Mn2Hf3S8 [C2/m], at 600 K
functional: DFT-r2SCAN
50% quantile of the κ_L-weighted phonon frequency distribution for a 100 nm grain size: 41 1/cm
90% quantile of the κ_L-weighted phonon frequency distribution for a 100 nm grain size: 126 1/cm

monoclinic silicon pyrophosphate, calculated at 300 K
functional: DFT-r2SCAN
50% quantile of the κ_L-weighted phonon frequency distribution for a 100 nm grain size: 145 1/cm
90% quantile of the κ_L-weighted phonon frequency distribution for a 100 nm grain size: 392 1/cm